Computed values

Formula; Symmetry; Case; experiment; Functional; Electronic specific heat coefficient [mJ/(mol K²)]
L12 TaCo₃; -; -; -; PBEsol+DMFT; 11.412
intermetallic TiCo₈; I4/mmm, No. 139; ε_[001] = -0.8%, uniaxial; -; PBEsol+DMFT; 98.82
VSCl; C2/m, No. 12; -; -; PBEsol+DMFT; 12.858
scandium iron telluride Sc₇Fe₂Te₂; Imm2, No. 44; -; -; PBEsol+DMFT; 36.19
intermetallic MoFe₄Au; F-43m, No. 216; -; -; PBEsol+DMFT; 84.18
TaNbPt₂S₆Se₂; Cm, No. 8; -; -; PBEsol+DMFT; 14.71
CoPt3Ni2; C2/m; -; -; PBEsol+DMFT; 63.96
LaCo4Ga; Cmmm; -; -; PBEsol+DMFT; 119.52
CrB-type titanium monoboride (TiB); -; -; TiB (Pnma): Sommerfeld coefficient = 2.96 mJ/(mol K²); PBEsol+DMFT; 2.712
AuVS2; R-3m; at 10 GPa; -; PBEsol+DMFT; 5.372
manganese ruthenium germanide Mn₄RuGe; Cmmm, No. 65; -; -; PBEsol+DMFT; 75.36
MoRu2Al6; Fmmm; -; -; PBEsol+DMFT; 15.750
CaCo2SiSb; I4mm; +1.2% biaxial strain in the (001) plane; -; PBEsol+DMFT; 12.465
Fe3Sn2; R-3m; at 3 GPa; -; PBEsol+DMFT; 112.05
titanium germanide Ti₂Ge; I4/mcm, No. 140; -; -; PBEsol+DMFT; 4.551
γ′-TiCo₃; -; -3.6% (111) biaxial strain; -; PBEsol+DMFT; 22.752